- Ca2ScRh5B2 (P4/mbm): r²SCAN energy above the ground-state hull 36 meV/atom, energy of cohesion 5.45 eV per atom, electronic density of states at the Fermi level N(EF) 0.36 per eV per atom, bare Sommerfeld coefficient 8.4 mJ/(mol K²), mass per unit volume 7.50 g/cm³
- MoAs2 (C2/m): r²SCAN energy above the ground-state hull 0.0 meV/atom, energy of cohesion 4.06 eV per atom, electronic density of states at the Fermi level N(EF) 0.32 per eV per atom, bare Sommerfeld coefficient 2.22 mJ/(mol K²), mass per unit volume 8.02 g/cm³
- DyRuSi (Pnma): r²SCAN energy above the ground-state hull 7 meV/atom, electronic density of states at the Fermi level N(EF) 0.75 per eV per atom, bare Sommerfeld coefficient 5.28 mJ/(mol K²), mass per unit volume 9.12 g/cm³
- InAlBi2 (I-42d): r²SCAN+rVV10 energy above the ground-state hull 13 meV/atom, energy of cohesion 2.88 eV per atom, electronic density of states at the Fermi level N(EF) 0.003 per eV per atom, bare Sommerfeld coefficient 0.032 mJ/(mol K²), mass per unit volume 6.70 g/cm³, formation energy with SOC 0.017 eV per atom
- Cr5Si3 (I4/mcm): r²SCAN energy above the ground-state hull 26 meV/atom, energy of cohesion 4.12 eV per atom, electronic density of states at the Fermi level N(EF) 0.53 per eV per atom, bare Sommerfeld coefficient 10.00 mJ/(mol K²), mass per unit volume 5.86 g/cm³ [lab value: density 5.84 g/cm³ (tetragonal)]
- CoNi2 (C2/m): r²SCAN energy above the ground-state hull 24 meV/atom, energy of cohesion 4.67 eV per atom, electronic density of states at the Fermi level N(EF) 0.97 per eV per atom, bare Sommerfeld coefficient 6.84 mJ/(mol K²), mass per unit volume 9.24 g/cm³
- Fe11Si5 (Pm-3m): r²SCAN energy above the ground-state hull 64 meV/atom, energy of cohesion 4.83 eV per atom, electronic density of states at the Fermi level N(EF) 0.53 per eV per atom, bare Sommerfeld coefficient 20.0 mJ/(mol K²), mass per unit volume 7.39 g/cm³
- P4Ta (C2/c): r²SCAN energy above the ground-state hull 75 meV/atom, energy of cohesion 4.68 eV per atom, electronic density of states at the Fermi level N(EF) 0.34 per eV per atom, bare Sommerfeld coefficient 3.95 mJ/(mol K²), mass per unit volume 5.86 g/cm³, formation energy with SOC -0.375 eV per atom
- CoMg4 (Ibam): r²SCAN energy above the ground-state hull 89 meV/atom, energy of cohesion 2.22 eV per atom, electronic density of states at the Fermi level N(EF) 0.36 per eV per atom, bare Sommerfeld coefficient 4.30 mJ/(mol K²), mass per unit volume 2.66 g/cm³
- Ba3Ga3Zn2 (C2/m): r²SCAN energy above the ground-state hull 83 meV/atom, energy of cohesion 2.55 eV per atom, electronic density of states at the Fermi level N(EF) 0.52 per eV per atom, bare Sommerfeld coefficient 9.76 mJ/(mol K²), mass per unit volume 5.22 g/cm³
- C3Cr2Mo4Zn3 (C2/c): r²SCAN energy above the ground-state hull 125 meV/atom, energy of cohesion 4.73 eV per atom, electronic density of states at the Fermi level N(EF) 0.40 per eV per atom, bare Sommerfeld coefficient 11.3 mJ/(mol K²), mass per unit volume 7.88 g/cm³
- GaRh9W2 (P4/mmm): r²SCAN energy above the ground-state hull 0.0 meV/atom, energy of cohesion 5.97 eV per atom, electronic density of states at the Fermi level N(EF) 0.54 per eV per atom, bare Sommerfeld coefficient 15.4 mJ/(mol K²), mass per unit volume 13.47 g/cm³, formation energy with SOC -0.316 eV per atom
- Ag5Y (C2/m): r²SCAN energy above the ground-state hull 84 meV/atom, energy of cohesion 3.18 eV per atom, electronic density of states at the Fermi level N(EF) 0.42 per eV per atom, bare Sommerfeld coefficient 6.00 mJ/(mol K²), mass per unit volume 9.01 g/cm³
- Ag4Al4Ca3 (I-43m): r²SCAN energy above the ground-state hull 54 meV/atom, energy of cohesion 3.19 eV per atom, electronic density of states at the Fermi level N(EF) 0.63 per eV per atom, bare Sommerfeld coefficient 16.3 mJ/(mol K²), mass per unit volume 4.40 g/cm³
- Al2NiTi (P4/mmm): r²SCAN energy above the ground-state hull 14 meV/atom, energy of cohesion 4.71 eV per atom, electronic density of states at the Fermi level N(EF) 0.44 per eV per atom, bare Sommerfeld coefficient 4.16 mJ/(mol K²), mass per unit volume 4.82 g/cm³
- CSSc4Se2 (P2/m): r²SCAN energy above the ground-state hull 8 meV/atom, energy of cohesion 5.68 eV per atom, electronic density of states at the Fermi level N(EF) 0.34 per eV per atom, bare Sommerfeld coefficient 6.40 mJ/(mol K²), mass per unit volume 4.47 g/cm³
- RhSi2Sr (P2_1/m): r²SCAN energy above the ground-state hull 18 meV/atom, energy of cohesion 4.90 eV per atom, electronic density of states at the Fermi level N(EF) 0.35 per eV per atom, bare Sommerfeld coefficient 3.28 mJ/(mol K²), mass per unit volume 5.31 g/cm³
- BaMgSn2Zn (I-4m2): r²SCAN energy above the ground-state hull 46 meV/atom, energy of cohesion 2.84 eV per atom, electronic density of states at the Fermi level N(EF) 0.18 per eV per atom, bare Sommerfeld coefficient 2.15 mJ/(mol K²), mass per unit volume 5.57 g/cm³, formation energy with SOC -0.496 eV per atom
- FeLa2Si3 (Fmmm): r²SCAN energy above the ground-state hull 5 meV/atom, energy of cohesion 5.09 eV per atom, electronic density of states at the Fermi level N(EF) 0.30 per eV per atom, bare Sommerfeld coefficient 4.26 mJ/(mol K²), mass per unit volume 5.32 g/cm³
- Ti3FeN (Cmcm): r²SCAN energy above the ground-state hull 84 meV/atom, energy of cohesion 5.58 eV per atom, electronic density of states at the Fermi level N(EF) 0.46 per eV per atom, bare Sommerfeld coefficient 5.45 mJ/(mol K²), mass per unit volume 5.61 g/cm³
- La6RuRh2Pt (R3): r²SCAN energy above the ground-state hull 44 meV/atom, energy of cohesion 5.31 eV per atom, electronic density of states at the Fermi level N(EF) 0.49 per eV per atom, bare Sommerfeld coefficient 11.5 mJ/(mol K²), mass per unit volume 7.45 g/cm³, formation energy with SOC -0.651 eV per atom
- Ce2LaS4Y (P2/m): r²SCAN energy above the ground-state hull 12 meV/atom, energy of cohesion 5.82 eV per atom, electronic density of states at the Fermi level N(EF) 0.70 per eV per atom, bare Sommerfeld coefficient 13.12 mJ/(mol K²), mass per unit volume 5.54 g/cm³
- AgSeBr4 (C2/c): r²SCAN+rVV10 energy above the ground-state hull 54 meV/atom, energy of cohesion 2.15 eV per atom, electronic density of states at the Fermi level N(EF) 0.28 per eV per atom, bare Sommerfeld coefficient 4.02 mJ/(mol K²), mass per unit volume 4.90 g/cm³
- Ti3V2Mn3 (Immm): r²SCAN energy above the ground-state hull 45 meV/atom, energy of cohesion 4.24 eV per atom, electronic density of states at the Fermi level N(EF) 0.77 per eV per atom, bare Sommerfeld coefficient 14.56 mJ/(mol K²), mass per unit volume 6.25 g/cm³
- As2CoZr6 (P-62m): r²SCAN energy above the ground-state hull 11 meV/atom, energy of cohesion 5.74 eV per atom, electronic density of states at the Fermi level N(EF) 0.78 per eV per atom, bare Sommerfeld coefficient 16.47 mJ/(mol K²), mass per unit volume 7.21 g/cm³
- Co2Ga2Sn (P-3m1): r²SCAN energy above the ground-state hull 126 meV/atom, energy of cohesion 3.70 eV per atom, electronic density of states at the Fermi level N(EF) 0.55 per eV per atom, bare Sommerfeld coefficient 6.50 mJ/(mol K²), mass per unit volume 8.39 g/cm³, formation energy with SOC -0.025 eV per atom
- InNi2Sc4Si4 (C2/m): r²SCAN energy above the ground-state hull 0.0 meV/atom, energy of cohesion 5.06 eV per atom, electronic density of states at the Fermi level N(EF) 0.31 per eV per atom, bare Sommerfeld coefficient 8.1 mJ/(mol K²), mass per unit volume 4.81 g/cm³
- PtRhSi2Zn4 (P-6m2): r²SCAN energy above the ground-state hull 32 meV/atom, energy of cohesion 3.71 eV per atom, electronic density of states at the Fermi level N(EF) 0.15 per eV per atom, bare Sommerfeld coefficient 2.80 mJ/(mol K²), mass per unit volume 8.68 g/cm³, formation energy with SOC -0.416 eV per atom
- Ti2TaPt (Ama2): r²SCAN energy above the ground-state hull 0.0 meV/atom, energy of cohesion 6.40 eV per atom, electronic density of states at the Fermi level N(EF) 0.70 per eV per atom, bare Sommerfeld coefficient 6.64 mJ/(mol K²), mass per unit volume 12.05 g/cm³, formation energy with SOC -0.659 eV per atom
- Y2IrPtIn4 (Amm2): r²SCAN energy above the ground-state hull 7 meV/atom, energy of cohesion 4.61 eV per atom, electronic density of states at the Fermi level N(EF) 0.51 per eV per atom, bare Sommerfeld coefficient 9.52 mJ/(mol K²), mass per unit volume 9.69 g/cm³, formation energy with SOC -0.777 eV per atom
- FeSi (C2/m): r²SCAN energy above the ground-state hull 89 meV/atom, energy of cohesion 4.85 eV per atom, electronic density of states at the Fermi level N(EF) 0.33 per eV per atom, bare Sommerfeld coefficient 1.58 mJ/(mol K²), mass per unit volume 6.31 g/cm³ [lab value: FeSi (P213): density 6.1 g/cm³ (300 K); FeSi (cubic, P213): Sommerfeld coefficient 5.1 mJ/(mol K²) (linear term below 0.1 K, from defect-induced carriers)]
- MgRhSn2Sr (P4/nmm): r²SCAN energy above the ground-state hull 33 meV/atom, energy of cohesion 3.71 eV per atom, electronic density of states at the Fermi level N(EF) 0.43 per eV per atom, bare Sommerfeld coefficient 5.00 mJ/(mol K²), mass per unit volume 6.04 g/cm³, formation energy with SOC -0.615 eV per atom